compound	space group	method	result
delafossite PdCrO2	-	HSE06	unit cell volume (hexagonal axes) 134.2 Å³; number of atoms in the cell 12; volume per atom 11.18 Å³
SrCaGe	F-43m, No. 216	r²SCAN	cell volume (12 atoms) 407.4 Å³
SnSi3C4	Cm, No. 8	PET-MAD-S 1.6 (machine-learned potential)	unit cell volume 187.7 Å³; number of formula units Z 2; volume per atom 11.73 Å³
LaTaVGe2	I-4m2, No. 119	r²SCAN	unit-cell volume (10 atoms) 200.0 Å³
Sc3ZrN4	Cmmm	PBEsol	unit cell volume (Z = 2) 180.5 Å³
MnFe2PdNi2	Cm, No. 8	SevenNet-l3i5 (machine-learned potential)	unit cell volume (Z = 2) 150.6 Å³
Re3Si	Pm-3n, No. 223	BLYP	volume of the unit cell (Z = 2) 120.9 Å³; volume per atom 15.11 Å³
B2 RuGa	-	r²SCAN	unit cell volume 27.02 Å³; number of atoms in the cell 2
SnIn4Se7	P-3m1, No. 164	LDA	unit cell volume 288.2 Å³; number of formula units Z 1
NiS2 (nickel disulphide)	Pnnm, No. 58	r²SCAN	cell volume V 89.54 Å³; number of formula units Z 2; volume per atom 14.92 Å³
LaLuAl2O6	I-42m	PBE	cell volume V 210.9 Å³; number of atoms in the cell 20
Nb2Cd3P4	P-43m, No. 215	PET-OMAD-S (machine-learned potential)	volume of the conventional unit cell 192.9 Å³; number of atoms in the cell 9; volume per atom 21.43 Å³
CuScSe2	P3m1, No. 156	HSE06	conventional cell volume 84.93 Å³; number of formula units Z 1; volume per atom 21.23 Å³
Na4ClF3	Pm-3m, No. 221	MACE-MPA-0 (machine-learned potential)	unit cell volume (Z = 1) 132.4 Å³
C12H7CeN2O7	Cc	r2SCAN+rVV10	volume of the unit cell (Z = 4) 1163 Å³
LiH3Si2O6	Fdd2, No. 43	PBEsol	volume of the unit cell (Z = 16) 1912 Å³; volume per atom 9.960 Å³
C14H32N2O8P2	P-1, No. 2	r2SCAN+rVV10	conventional cell volume 504.0 Å³; number of formula units Z 1
V2Ru3In	P4/mmm, No. 123	r²SCAN	conventional cell volume (6 atoms) 86.82 Å³
CsRbPaO4	I4mm, No. 107	r²SCAN	conventional cell volume 288.5 Å³; number of atoms in the cell 14; volume per atom 20.61 Å³
Pb2GeSSe2	Immm, No. 71	PBEsol	unit cell volume 304.2 Å³; number of atoms in the cell 12
Zr2N2O	I4/mmm, No. 139	PET-MAD-S 1.6 (machine-learned potential)	unit cell volume 178.1 Å³; number of formula units Z 2
YCu2Ge2	I4/mmm	r2SCAN+rVV10	cell volume V 165.0 Å³; number of atoms in the cell 10
In4AlP3Sb2	Imm2, No. 44	HISS	unit cell volume (20 atoms) 550.0 Å³
BaCa2LaAu	P4/mmm	PBEsol	unit-cell volume 198.3 Å³; number of atoms in the cell 5
Na4I3Br	Pm-3m, No. 221	TPSS	conventional cell volume 264.7 Å³; number of atoms in the cell 8
CoW3	Fm-3m, No. 225	PET-OMat-S (machine-learned potential)	volume of the unit cell 239.7 Å³; number of atoms in the cell 16
ScAgSn	Ima2	r²SCAN	volume of the unit cell 765.7 Å³; number of formula units Z 12
MgHg2Te3	Cc, No. 9	PET-OMat-S+D3(BJ) (machine-learned potential)	cell volume V (24 atoms) 824.9 Å³
PbSi2Ge3	C2221, No. 20	r²SCAN	cell volume (Z = 4) 579.3 Å³
Ag2ZnSnTeS3	Cm, No. 8	r2SCAN+rVV10	unit-cell volume 390.6 Å³; number of formula units Z 2
NaSmP2S6	P21/c, No. 14	LDA	cell volume 818.4 Å³; number of atoms in the cell 40; volume per atom 20.46 Å³
Zn5SeTe4	I-4m2, No. 119	Stillinger-Weber (force field)	cell volume V 544.4 Å³; number of formula units Z 2